Computed values

Task: estimate the HSE06 result for tetragonal Ba-Ca-Pd-Bi compound Ba2CaPd3Bi4 (space group P-4m2, tetragonal).
Answer: bandgap calculated with spin–orbit coupling (SOC) 0.00 eV

Q: What does HSE06 give for trigonal Sn2As2Te5 (space group P-3m1, trigonal)?
A: The calculated minimum direct band gap is 0.30 eV.

Q: What does r²SCAN+rVV10 give for orthorhombic BaYCuTeSe2 (space group Cmcm, orthorhombic)?
A: The formation energy from the elements is -1.70 eV per atom.

Q: What does r²SCAN+rVV10 give for C10H12CuN4O6S2 (space group P-1)?
A: The average Bader volume of Cu is 10.7 Å^3, the average Bader volume of C is 7.9 Å^3, the average Bader volume of O is 16.2 Å^3, the average Bader volume of N is 14.3 Å^3, the average Bader volume of H is 4.2 Å^3 and the average Bader volume of S is 23.7 Å^3.

Q: What does LDA give for tetragonal ordered Hg0.5Cd0.5Se0.75Te0.25 (space group P-4m2, tetragonal)?
A: The wavenumber of the lowest-lying optical phonon at the Brillouin zone centre (negative if imaginary) is 19.29 cm^-1.

Task: estimate the r²SCAN with HSE06 band edges result for a Ga monovacancy in rhombohedral gallium aluminum oxide (GaAlO3) (space group R32, rhombohedral) (under the most favorable growth conditions for the defect).
Answer: formation energy for EF in the middle of the band gap 2.84 eV

Task: estimate the r2SCAN result for cubic lithium palladium boride (Li2Pd3B) (space group P4332, cubic).
Answer: plasma frequency ωp 2.80 eV, RMS Fermi velocity 3.24 ×10⁵ m/s and ρ0λ product 23.0 ×10⁻¹⁶ Ω m²

Q: What does r2SCAN give for NaErGeO4 (space group Pnma) (at 600 K)?
A: The phonon frequency below which 50% of the heat is carried for a grain size of 100 nm is 65 cm^-1 and the phonon frequency below which 90% of the heat is carried for a grain size of 100 nm is 211 cm^-1.